Calculations on Au2InAl3 in P-4m2, tetragonal with DFT-r2SCAN yield an energy above the hull (EAH) of 49 meV per atom, an energy of cohesion of 3.73 eV per atom, a N(E_F) of 0.28 per eV per atom, an unenhanced Sommerfeld coefficient γ of 3.90 mJ/(mol K²), a calculated density of 8.41 g cm⁻³ and an energy of formation including the spin-orbit interaction of -0.431 eV per atom.
With DFT-r2SCAN, we obtain for Cu6Zn5Ge in P2/m, monoclinic an energy above the hull (EAH) of 44 meV per atom, an energy of cohesion of 2.93 eV per atom, a N(E_F) of 0.24 per eV per atom, an unenhanced Sommerfeld coefficient γ of 6.8 mJ/(mol K²) and a calculated density of 8.54 g cm⁻³.
Calculations on Sr3Pd7Sb2 in P2/m with DFT-r2SCAN yield an energy above the hull (EAH) of 65 meV per atom, an energy of cohesion of 3.95 eV per atom, a N(E_F) of 0.36 per eV per atom, an unenhanced Sommerfeld coefficient γ of 10.2 mJ/(mol K²), a calculated density of 7.66 g cm⁻³ and an energy of formation including the spin-orbit interaction of -0.678 eV per atom.
With DFT-r2SCAN, we obtain for Ca2ScS3 in P-3m1, trigonal an energy above the hull (EAH) of 42 meV per atom, an energy of cohesion of 5.15 eV per atom, a N(E_F) of 0.28 per eV per atom, an unenhanced Sommerfeld coefficient γ of 3.96 mJ/(mol K²) and a calculated density of 2.93 g cm⁻³.
Calculations on MgPd14Pt in P4/mmm, tetragonal with DFT-r2SCAN yield an energy above the hull (EAH) of 9 meV per atom, an energy of cohesion of 4.19 eV per atom, a N(E_F) of 1.22 per eV per atom, an unenhanced Sommerfeld coefficient γ of 46.1 mJ/(mol K²), a calculated density of 11.82 g cm⁻³ and an energy of formation including the spin-orbit interaction of -0.138 eV per atom.
Calculations on NbCo in R-3m with DFT-r2SCAN yield an energy above the hull (EAH) of 53 meV per atom, an energy of cohesion of 5.65 eV per atom, a N(E_F) of 0.88 per eV per atom, an unenhanced Sommerfeld coefficient γ of 4.16 mJ/(mol K²) and a calculated density of 8.94 g cm⁻³.
Calculations on VMoPt14 in P4/mmm with DFT-r2SCAN yield an energy above the hull (EAH) of 20 meV per atom, an energy of cohesion of 5.86 eV per atom, a N(E_F) of 1.00 per eV per atom, an unenhanced Sommerfeld coefficient γ of 37.8 mJ/(mol K²), a calculated density of 19.74 g cm⁻³ and an energy of formation including the spin-orbit interaction of -0.227 eV per atom.
Calculations on NiGa5 in I4/mcm with DFT-r2SCAN yield an energy above the hull (EAH) of 35 meV per atom, an energy of cohesion of 3.29 eV per atom, a N(E_F) of 0.21 per eV per atom, an unenhanced Sommerfeld coefficient γ of 2.94 mJ/(mol K²) and a calculated density of 7.15 g cm⁻³.